- 4H-SiC co-doped with Al (10^20.4 cm⁻³) and Ge (10^19.8 cm⁻³) and grown at 2200 °C with an anion share of 0.9: HSE06 defect energies in mass action (remark: in holes, at the solubility limit) log10 of the doping limit per cm³ 19.36
- WSe₂:Zr ([Zr] = 10^19.8 cm⁻³, growth temperature 1100 °C, anion share 0.76): VASP (PBEsol) (remark: in holes, at the solubility limit) log10 of the doping limit per cm³ 18.11
- Ga-doped Ge (10^18 cm⁻³) grown at 800 °C: VASP (PBEsol) (remark: in holes, at the solubility limit) log10 of the doping limit per cm³ 20.90
- SnSe:Na ([Na] = 10^20.03 cm⁻³, growth temperature 500 °C, anion share 1): VASP (PBEsol with hybrid band edges) (remark: in holes, at the solubility limit) log10 of the doping limit per cm³ 20.05
- ZnTe:Li ([Li] = 10^20.3 cm⁻³, growth temperature 1000 °C, anion share 1): our DFT code (r²SCAN) (remark: in holes, at the solubility limit) log10 of the doping limit per cm³ 20.51
- diamond (C), doped with 10^19 cm⁻³ B, grown at 975 °C: our DFT code (r²SCAN) (remark: in holes, at the solubility limit) log10 of the doping limit per cm³ 17.76
- CuAlO2, doped with 10^19.85 cm⁻³ Mg, grown at 1080 °C with anion share 0.85 and copper share 1: HSE06 defect energies in mass-action equilibrium (remark: in holes, at the solubility limit) log10 of the doping limit per cm³ 17.54
- BP:Be ([Be] = 10^19 cm⁻³, growth temperature 800 °C, anion share 0.5): VASP (PBEsol) (remark: in holes, at the solubility limit) log10 of the doping limit per cm³ 18.62
- (In, Sb)-codoped Ge (N_In = 10^18 cm⁻³, N_Sb = 10^19.8 cm⁻³, T_growth = 900 °C): VASP (PBEsol) (remark: in holes, at the solubility limit) log10 of the doping limit per cm³ 18.02
- 4H-SiC, doped with 10^20.3 cm⁻³ Al, grown at 1800 °C with anion share 1: VASP (PBEsol with hybrid band edges) (remark: in holes, at the solubility limit) log10 of the doping limit per cm³ 17.36
- Si-doped AlGaN (55% Al, [Si] = 10^19.5 cm⁻³) grown at 1050 °C with Δμ(N) = −0.5 eV: our DFT code (r²SCAN, Freysoldt) (remark: the most electrons that any dose of the donor gives) log10 of the doping limit per cm³ 18.60
- SnS:Na ([Na] = 10^19.7 cm⁻³, growth temperature 300 °C, anion share 1): VASP (PBEsol with hybrid band edges) (remark: in holes, at the solubility limit) log10 of the doping limit per cm³ 19.70
- germanium containing 10^18.65 aluminum atoms per cm³, grown in a 10^−1.5 bar hydrogen atmosphere at 900 °C and then heat-treated at 725 °C: VASP (PBEsol with hybrid band edges) (remark: in holes, at the solubility limit) log10 of the doping limit per cm³ 20.46
- MoS2, doped with 10^19.78 cm⁻³ Nb, grown at 400 °C with anion share 0.3: HSE06 defect energies with mass action (remark: in holes, at the solubility limit) log10 of the doping limit per cm³ 18.34
- BAs with 40% BP, doped with 10^17.3 cm⁻³ Be, grown at 900 °C with anion share 0.5 and 10^−1 bar of hydrogen, annealed at 700 °C: VASP (PBEsol with hybrid band edges) (remark: in holes, at the solubility limit) log10 of the doping limit per cm³ 18.78
- 36% AlAs-alloyed GaAs:Be (N_Be = 10^19.9 cm⁻³, T_growth = 900 °C, anion share = 0.7): VASP (PBEsol with hybrid band edges) (remark: in holes, at the solubility limit) log10 of the doping limit per cm³ 19.60